Calculated properties

Calculations on TiAs2S6 (R3) ((0001) in-plane biaxial strain of -0.75%) with r2SCAN+D3(BJ) (remark: without LO-TO splitting) yield a highest phonon wavenumber at q = 0 (without LO–TO splitting) of 418 cm^-1.

With PET-OMat-S (machine-learned potential), we obtain for Li3CrH6 (C2/m) (remark: without LO-TO splitting) a highest phonon wavenumber at q = 0 (without LO–TO splitting) of 1755 cm^-1.

With SevenNet-0 (machine-learned potential), we obtain for ZnIrF6 (P-31c) (remark: without LO-TO splitting) a highest phonon wavenumber at q = 0 (without LO–TO splitting) of 590 cm^-1.

Calculations on ScAlO3 (P2_1/m) with r2SCAN (remark: without LO-TO splitting) yield a highest phonon wavenumber at q = 0 (without LO–TO splitting) of 812 cm^-1.

Calculations on Be3CdCu3S7 (R3m) with PET-OMAD-S (machine-learned potential) (remark: without LO-TO splitting) yield a highest phonon wavenumber at q = 0 (without LO–TO splitting) of 565 cm^-1.

Calculations on CuNbO3 (C2/m) with r2SCANh (remark: without LO-TO splitting) yield a highest phonon wavenumber at q = 0 (without LO–TO splitting) of 908 cm^-1.

Calculations on ZrPtSn (F-43m) with PBEsol (remark: without LO-TO splitting) yield a highest phonon wavenumber at q = 0 (without LO–TO splitting) of 192 cm^-1.

With PBEsol, we obtain for Ag2CdPbS2Se2 (Fmm2) (remark: without LO-TO splitting) a highest phonon wavenumber at q = 0 (without LO–TO splitting) of 265 cm^-1.

With r2SCAN, we obtain for BaCrNiAs2 (I-4m2) (+3.6% biaxial strain in the (100) plane, other dimensions held) (remark: doubtful; without LO-TO splitting) a highest phonon wavenumber at q = 0 (without LO–TO splitting) of 264 cm^-1.

Measurements on unstrained BiFeO3 (R3c) find a highest zone-centre phonon of 598.84 cm⁻¹ (E mode, highest Raman-active mode). Calculations on rhombohedral BiFeO3 (R3c) (-1.5% uniaxial strain along [0001]) with HSE06 (remark: without LO-TO splitting) yield a highest phonon wavenumber at q = 0 (without LO–TO splitting) of 677 cm^-1.

Calculations on AuGaTe (P21/c) with r2SCAN+rVV10 (remark: without LO-TO splitting) yield a highest phonon wavenumber at q = 0 (without LO–TO splitting) of 247 cm^-1.

With LDA, we obtain for KIrS2 (R3m) (uniaxial [0001] strain of -1.5%) (remark: without LO-TO splitting) a highest phonon wavenumber at q = 0 (without LO–TO splitting) of 363 cm^-1.